DFT results

Cu₂ZnSiSe₄ (copper zinc silicon selenide) [I4̄2m] by DFT-PBEsol → lowest Γ-point phonon frequency excluding acoustic modes (imaginary reported as negative) 60.49 cm⁻¹, α_V/3 (300 K) 7.592 ppm/K, Grüneisen parameter at 300 K 0.906, constant-pressure heat capacity (Cp) at 300 K 186.72 J/(mol K), entropy at 298.15 K 278.88 J/(mol K)
LiCu2Si [Fm-3m], at 10 GPa by PET-OMAD-S (machine-learned potential) → lowest Γ-point phonon frequency excluding acoustic modes (imaginary reported as negative) 162.1 cm⁻¹, α_V/3 (300 K) 13.92 ppm/K, Grüneisen parameter at 300 K 1.932, constant-pressure heat capacity (Cp) at 300 K 86.36 J/(mol K), entropy at 298.15 K 97.92 J/(mol K)
orthorhombic chromium monoboride (CrB) by DFT (r2SCAN) → lowest Γ-point phonon frequency excluding acoustic modes (imaginary reported as negative) 284.1 cm⁻¹, α_V/3 (300 K) 5.440 ppm/K, Grüneisen parameter at 300 K 1.545, constant-pressure heat capacity (Cp) at 300 K 34.28 J/(mol K), entropy at 298.15 K 25.94 J/(mol K) [experiment: linear thermal expansion coefficient = 12.3 10⁻⁶/K (300 to 1300 K), heat capacity = 8.561 cal/(mol K) (298 K), standard entropy = 29 J/(mol K) (orthorhombic, 298 K)]
VRhSn [F4̄3m] by DFT (r2SCAN) → lowest Γ-point phonon frequency excluding acoustic modes (imaginary reported as negative) 200.0 cm⁻¹, α_V/3 (300 K) 7.138 ppm/K, Grüneisen parameter at 300 K 1.642, constant-pressure heat capacity (Cp) at 300 K 70.44 J/(mol K), entropy at 298.15 K 93.57 J/(mol K)